Cu1 La2 S4 (P21/c), at 300 K by r2SCAN meta-GGA -> κ_L along a in a single 100 nm grain 0.49 W/mK, lattice thermal conductivity along the b axis within a single 100 nm grain 0.57 W/mK, single-grain lattice thermal conductivity κ_l (c axis, 100 nm grain) 0.52 W/mK
AcOI (P4/nmm) by r2SCAN+rVV10 -> mean atomic volume 27.8 A^3/atom
BaLaAuSe3 (P21/m) by r2SCAN+rVV10 -> minimum gold–selenium bond distance d_min 2.66 angstrom, minimum lanthanum–selenium bond distance d_min 2.96 angstrom, minimum barium–selenium bond distance d_min 3.29 angstrom
Fe1 Ga1 O6 Te1 (P-31c) by r2SCAN+U -> mean Fe on-site force constant 180 N/m, mean Ga on-site force constant 294 N/m, mean Te on-site force constant 738 N/m, mean O on-site force constant 241 N/m
ordered RbI0.5Cl0.5 (R-3m) by r2SCAN+rVV10 -> average Bader charge of Rb 0.84 e, average Bader charge of I -0.81 e, average Bader charge of Cl -0.86 e
BaSrBiSbO6 (F-43m) by HSE06 hybrid DFT -> calculated min. direct gap 4.07 eV, calculated fundamental gap including spin–orbit effects 2.47 eV, calculated lowest direct energy gap with spin–orbit effects 3.79 eV
Hf3WN6 (Ia-3) by r2SCAN meta-GGA -> ΔE_f -1.44 eV per atom
Al1 Cu2 Ru1 Sc4 (R-3m) by r2SCAN meta-GGA -> wavelength of the reflectance dip 690 nm, R at the reflectance dip 43 %
Ca1 O6 Sr1 Zr2 (Cmmm) by HSE06 hybrid DFT -> optical dielectric constant 4.02, n 2.00, double refraction 0.022, sub-bandgap reflectance 0.112, electronic polarisability 16.3 Å³ per formula unit
Nb2 Ni1 Si2 (Immm) by r2SCAN meta-GGA -> ε″ (interband, 0.5 eV) 61, ε″ (interband, 0.75 eV) 45, ε″ (interband, 1 eV) 38, ε″ (interband, 1.25 eV) 34, ε″ (interband, 1.5 eV) 27, ε″ (interband, 2 eV) 19
IrNi (P4/mmm), on the lattice of IrRh by r2SCAN+SOC -> calculated band gap E_g 0.00 eV
Ag1 Gd2 Hg1 (Fm-3m) by r2SCAN meta-GGA -> minimum gadolinium–silver bond distance d_min 3.20 angstrom, minimum gadolinium–mercury bond distance d_min 3.20 angstrom
As1 Ga4 P1 S3 (Pca21), (010) surface plane by r2SCAN+rVV10 -> surface energy σ 0.68 J m⁻²
In6 O12 Po1 (R-3) by HSE06 hybrid DFT -> calculated band gap E_g 2.00 eV
Au1 P2 Se3 Y6 (C2/m) by r2SCAN meta-GGA -> electric field gradient V_zz at P 0.58 ×10²¹ V/m², EFG asymmetry parameter η at the P site 0.26
Ba1 Mo1 N4 Zr1 (P21/m) by r2SCAN meta-GGA -> Pugh ratio (K/G) 3.58, P-wave velocity V_P 4.39 km s⁻¹, transverse sound velocity 1.98 km s⁻¹, average sound velocity 2.23 km s⁻¹, Debye temperature θ_D 259 K, minimal lattice thermal conductivity (k_min) 0.71 W/mK